Task: estimate the r2SCAN+U+rVV10 shifted to the HSE06 gap result for Rb$_{2}$MnSnI$_{6}$ (rubidium manganese tin iodide) [R$\bar{3}$].
Answer: n$_{⊥c}$ (λ = 589 nm) 2.46 and refractive index n$_{c}$ at 589 nm 2.41

Task: estimate the r2SCAN+rVV10 shifted to the HSE06 gap result for NaTl2In3Br6 [C2/m].
Answer: refractive index at 33° from [001] at a wavelength of 589 nm 2.43, refractive index n$_{b}$ at 589 nm 2.46 and real part of the refractive index at 589 nm with the electric field 16° off the a axis 2.47

Task: estimate the r2SCAN+rVV10 shifted to the HSE06 gap result for K$_{3}$In$_{4}$Br$_{8}$ (potassium indium bromide) [C2/m].
Answer: index of refraction at 589 nm for light polarized perpendicular to the ab-plane 2.12, refractive index n$_{b}$ at 589 nm 2.14 and refractive index at 589 nm for light polarized along a 2.17

Q: What does r2SCAN+rVV10 shifted to the HSE06 gap give for C15H17IO3 [P-1]?
A: The RI at 589 nm (vibration direction 22° from b) is 1.75, the real part of the refractive index at 589 nm with the electric field 48° off the a axis is 1.87 and the refractive index at 27° from [001] at a wavelength of 589 nm is 1.91.

Q: What does r2SCAN+U+rVV10 shifted to the HSE06 gap give for F1 H1 Ni1 O1 [R3m]?
A: The n$_{⊥c}$ (λ = 589 nm) is 1.63 and the refractive index n$_{c}$ at 589 nm is 1.61.

Q: What does r2SCAN+U shifted to the HSE06 gap give for ZnNi$_{2}$O$_{4}$ (zinc nickel oxide) [I4$_{1}$/a]?
A: The n$_{⊥c}$ (λ = 589 nm) is 3.72 and the refractive index n$_{c}$ at 589 nm is 3.32.

Task: estimate the r2SCAN+rVV10 shifted to the HSE06 gap result for As4 Ba3 P2 Sr3 [P$\bar{6}$2m].
Answer: n$_{⊥c}$ (λ = 589 nm) 2.88 and refractive index n$_{c}$ at 589 nm 4.29

Task: estimate the r2SCAN shifted to the HSE06 gap result for Cs$_{2}$Li$_{3}$GaS$_{4}$ (cesium lithium gallium sulfide) [Ibam].
Answer: refractive index at 589 nm for light polarized along a 2.04, refractive index n$_{b}$ at 589 nm 2.05 and refractive index n$_{c}$ at 589 nm 2.03

Q: What does r2SCAN shifted to the HSE06 gap give for LaGaTiO5 [C2/c]?
A: The real part of the refractive index at 589 nm with the electric field 9° off the a axis is 2.10, the refractive index n$_{b}$ at 589 nm is 2.10 and the refractive index at 589 nm for light polarized nearly perpendicular to the ab plane is 2.16.

Task: estimate the r2SCAN+U shifted to the HSE06 gap result for C2 Li1 Mn1 O6 [P$\bar{1}$].
Answer: refractive index at 42° from [001] at a wavelength of 589 nm 1.65, RI at 589 nm (vibration direction 55° from b) 1.98 and real part of the refractive index at 589 nm with the electric field 21° off the a axis 2.14

Q: What does r2SCAN+rVV10 shifted to the HSE06 gap give for KBeInCl$_{4}$ (potassium beryllium indium chloride) [P2$_{1}$/m]?
A: The refractive index (589 nm, nearly ⊥ bc plane) is 1.86, the refractive index n$_{b}$ at 589 nm is 1.89 and the refractive index at 5° from [001] at a wavelength of 589 nm is 1.89.

Q: What does r2SCAN+U shifted to the HSE06 gap give for O24 P5 W4 [Cc]?
A: The refractive index n$_{b}$ at 589 nm is 1.92, the real part of the refractive index at 589 nm with the electric field 7° off the a axis is 1.93 and the refractive index at 589 nm for light polarized nearly perpendicular to the ab plane is 1.99.

Task: estimate the r2SCAN+rVV10 shifted to the HSE06 gap result for NaAlI4 [Pnma].
Answer: refractive index at 589 nm for light polarized along a 1.98, refractive index n$_{b}$ at 589 nm 1.97 and refractive index n$_{c}$ at 589 nm 1.97

Task: estimate the r2SCAN+rVV10 shifted to the HSE06 gap result for C$_{12}$H$_{12}$N$_{6}$O$_{2}$ [P2$_{1}$/c].
Answer: refractive index at 16° from [001] at a wavelength of 589 nm 1.67, refractive index n$_{b}$ at 589 nm 1.83 and real part of the refractive index at 589 nm with the electric field 40° off the a axis 2.16

Q: What does r2SCAN shifted to the HSE06 gap give for Ac$_{3}$Cu$_{2}$GaO$_{9}$ (actinium copper gallium oxide) [P$\bar{3}$m1]?
A: The n$_{⊥c}$ (λ = 589 nm) is 3.93 and the refractive index n$_{c}$ at 589 nm is 3.77.

Q: What does r2SCAN+rVV10 shifted to the HSE06 gap give for Al1 P1 Se1 [P2$_{1}$/m]?
A: The real part of the refractive index at 589 nm with the electric field 10° off the a axis is 2.43, the refractive index at 27° from [001] at a wavelength of 589 nm is 2.61 and the refractive index n$_{b}$ at 589 nm is 2.79.